DFT results

Cd2SnGeBr8 (P-1) was studied in rVV10, where its unit cell volume equals 370.0 Å³ and its number of formula units Z equals 1. Within r²SCAN+rVV10, Gd3CBr3 (I4132) is found to have a unit cell volume (56 atoms) of 1345 Å³. Within optB86b-vdW, alpha-MoB is found to have a unit cell volume (16 atoms) of 164.9 Å³. Within MS0, Zr5TiN6 (P-6) is found to have a unit cell volume of 152.0 Å³ and a number of formula units Z of 1.